Computed values

compound & symmetry & method & remark & result \\
\hline
W$_6$Mo$_4$Tc$_3$Al & P4/mmm & DFT-PBEsol & - & net magnetic moment 0.00 μB per formula unit \\
Mn$_3$Co$_6$Al$_2$Sb & P$\bar{3}$m1 & DFT-PBE & another spin order may be lower & total magnetic moment 14.01 μB per formula unit \\
Ba$_4$InSbO$_8$ & Cmmm & DFT-r2SCAN & - & total magnetic moment 0.00 μB/formula unit \\
CrAsS$_4$ & C2/m & rVV10 & other calculations of this phase find no net moment & magnetic moment 2.13 μB/formula unit \\